Calculated properties

r2SCAN with spin–orbit coupling gives Ba4YCuW2O12 (space group P4/mmm) (remark: The undoped crystal's own electrons and holes change the coefficient by 10 μV/K or more up to 10²⁰ per cm³ at 300 K, up to 10²¹ at 600 K and up to 10²¹ at 900 K, and the second set's often at heavier doping and lower temperature too. Those values, of which some even have their sign reversed, hang on the gap, and on giving electrons and holes the same relaxation time. r2SCAN usually makes a gap too narrow. HSE06 gives these bands a gap of 1.37 eV) a σaa/τ at zero doping and T = 300 K of 0.87 ×10¹⁸ per Ω m s, a σaa/τ at zero doping and T = 600 K of 5.4 ×10¹⁸ per Ω m s, a σaa/τ at zero doping and T = 900 K of 11 ×10¹⁸ per Ω m s, an intrinsic c-axis conductivity per unit relaxation time (σc/τ) at T = 300 K of 0.030 ×10¹⁸ per Ω m s, an intrinsic c-axis conductivity per unit relaxation time (σc/τ) at T = 600 K of 0.42 ×10¹⁸ per Ω m s and an intrinsic c-axis conductivity per unit relaxation time (σc/τ) at T = 900 K of 1.1 ×10¹⁸ per Ω m s.

HSE06 with spin–orbit coupling predicts that Ag2Sc2TiS6 (space group P-31m) has a S (undoped, τ ∝ 1/DOS, 600 K) of 826 uV/K and a S (undoped, τ ∝ 1/DOS, 900 K) of 543 uV/K.

r2SCAN gives AlB2-type yttrium disilicide an EFG Vzz (Y) of -2.30 ×10²¹ V/m², a quadrupole asymmetry parameter for yttrium of 0.00, an EFG Vzz (Si) of -1.95 ×10²¹ V/m² and a quadrupole asymmetry parameter for silicon of 0.00.

r2SCAN with spin–orbit coupling predicts that rock-salt MnTe (space group Fm-3m) has a MAE/V of -0.67 MJ/m³ and a magneto-crystalline anisotropy energy E_MCA of -0.20 meV per magnetic atom.

HSE06 gives Ti24O47(O2) (space group Amm2) a calculated band gap Eg of 3.42 eV.

r2SCAN predicts that Ba2Mg3F10 (space group C2/m) (for T = 300 K) has a median mean free path (MFP) of heat-conducting phonons of 8.9 nm, a median group speed of heat-conducting phonon modes of 2.3 km/s and a thermal-conductivity-weighted median phonon lifetime of 3.9 ps.

PET-OMat-S (machine-learned potential) predicts that AuAlS2 (space group I4/mcm) (fixed InAlS2 cell) has a lowest ω_opt(Γ) (< 0 if imaginary) of -131.5 cm-1.

r2SCAN+rVV10 gives AuTe2Se (space group C2/m) a 4p orbital population per Se atom (occupied states) of 4.3 and a mean energy of the filled selenium 4p states measured from the Fermi level of -2.88 eV.

r2SCAN+rVV10 predicts that Cs3BiSe4 (space group P21/c) has a heat of formation of -1.02 eV/atom.

r2SCAN predicts that Ti4Sb2N (space group I4/mmm) has a 3d orbital population per Ti atom (occupied states) of 2.9, a mean energy of the filled titanium 3d states measured from the Fermi level of -2.06 eV, a 5s orbital population per Sb atom (occupied states) of 1.6, a mean energy of the filled antimony 5s states measured from the Fermi level of -10.39 eV, a 5p orbital population per Sb atom (occupied states) of 3.9 and a mean energy of the filled antimony 5p states measured from the Fermi level of -3.64 eV.

HSE06 predicts that K2TlSbCl6 (space group R3) has a calculated min. direct gap of 3.39 eV, a calculated band gap with SOC of 2.88 eV and a calculated Eg^dir (with SOC) of 2.91 eV.

r2SCAN+rVV10 predicts that tetragonal copper aluminum disulfide (110)/monoclinic gallium(III) selenide (010) has a work per unit area to separate the interface into two free surfaces of 1.24 J/m², a closest atomic contact across the interface of 2.29 Å and an interfacial dipole energy of 0.732 eV.

r2SCAN gives YPtZn2Ga (space group Imm2) a ħω_p (intraband, unscreened) of 6.02 eV, a lowest bare plasma energy over all polarisations of 5.36 eV, a lowest plasmon excitation energy of 13.63 eV, a Q_LSP (−ε′/ε″) at 633 nm of 0.98, an αs (opaque sample) of 33 % and a VLT (10 nm film) of 39 %.

r2SCAN predicts that Y2RuGa6 (space group P-3m1) has a volume-normalized absorption cross section of a small nanosphere in water (400–700 nm) of 12 μm²/μm³ and a volume-normalized absorption cross section of a small nanosphere in water (700–1350 nm) of 4.7 μm²/μm³.

r2SCAN predicts that CoNi3 (space group P63/mmc) has a shear modulus G of 80 GPa.

r2SCAN+rVV10 predicts that C3H10ClN3S (space group P-1) has a me* of 3.80 m_0.

r2SCAN predicts that SrCaSi2P4 (space group I-4) (remark: elastically unstable) has an elastic stiffness C16 of -11.3 GPa.

r2SCAN gives ZnGa3Sb4 (space group I-42m) a B0 of 52 GPa.

r2SCAN+rVV10 gives hexagonal hafnium(0001)/cubic lanthanum aluminate (110) (remark: this method failed a lab check: work of separation) a work per unit area to separate the interface into two free surfaces of 2.31 J/m².

r2SCAN gives Sr2PdIrO6 (space group C2/m) (for T = 600 K) a lattice thermal conductivity (κl) along [100] of 2.3 W/(m·K), a b-axis lattice thermal conductivity of 3.0 W/(m·K) and a κph ∥ c of 3.9 W/(m·K).

r2SCAN predicts that Ca2Pd4Ga3 (space group Cmce) has a bare plasma frequency ωpl of 3.63 eV, an rms electron group velocity at EF of 4.87 ×10⁵ m/s, a figure of merit ρ0λ of 19.6 ×10⁻¹⁶ Ω m², a lowest plasma frequency ωp of 3.26 eV, a largest principal plasma frequency of 3.86 eV and a product of bulk resistivity and mean free path (ρ0λ) along the optimal axis of 17.1 ×10⁻¹⁶ Ω m².

r2SCAN gives Nb3VC2P2 (space group P3m1) an elastic stiffness C11 of 384 GPa, an elastic stiffness C12 of 119 GPa, an elastic stiffness C13 of 170 GPa, an elastic stiffness C33 of 412 GPa, an elastic stiffness C44 of 198 GPa and an elastic stiffness C14 of 7.9 GPa.

SevenNet-0 (machine-learned potential) gives Pt3In (space group I4/mmm) (+1.6% uniaxial strain along [110]) (remark: doubtful: it relaxed to a cell whose proportions differ from the given one's by over 8%) a ΔE vs. the undeformed cell of 1.773 meV/atom and an applied uniaxial stress (σ > 0 for tension) of 1.996 GPa.

r2SCAN+rVV10 predicts that KCd4As3 (space group R-3m) has a volume-normalized absorption cross section of a small nanosphere in water (400–700 nm) of 7.7 μm²/μm³ and a volume-normalized absorption cross section of a small nanosphere in water (700–1350 nm) of 2.2 μm²/μm³.

r2SCAN+U gives Ra2MnGe2O7 (space group P-421m) a distance between the nearest germanium and oxygen atoms of 1.73 Å, a distance between the nearest manganese and oxygen atoms of 2.06 Å and a distance between the nearest radium and oxygen atoms of 2.76 Å.

r2SCAN predicts that KNaPdH4 (space group I-4m2) has a heat of formation of -0.31 eV/atom.

HSE06 with spin–orbit coupling gives Bi2Te3 (dibismuth tritelluride) (space group Fmm2) a S (undoped, τ ∝ 1/DOS, 300 K) of -326 uV/K, a S (undoped, τ ∝ 1/DOS, 600 K) of -207 uV/K and a S (undoped, τ ∝ 1/DOS, 900 K) of -158 uV/K.

r2SCAN+rVV10 predicts that C10H24AlNO (space group P-1) has an energy separation between the two highest valence bands of 0.11 eV.

r2SCAN predicts that NaAgTlPO4 (space group I-4) has a heat of formation of -1.79 eV/atom.

r2SCAN+rVV10 predicts that SrPdBi (space group I41md) has a 4d orbital population per Pd atom (occupied states) of 9.5, a mean energy of the filled palladium 4d states measured from the Fermi level of -2.69 eV, a 6s orbital population per Bi atom (occupied states) of 1.8, a mean energy of the filled bismuth 6s states measured from the Fermi level of -10.93 eV, a 6p orbital population per Bi atom (occupied states) of 4.1 and a mean energy of the filled bismuth 6p states measured from the Fermi level of -2.31 eV.

r2SCAN predicts that TaW5 (space group Cmmm) (remark: without LO-TO splitting) has a highest optical phonon frequency at Γ of 220 cm-1.

r2SCAN predicts that NaPt2Ga2 (space group P4/mbm) has a calculated band gap Eg of 0.00 eV.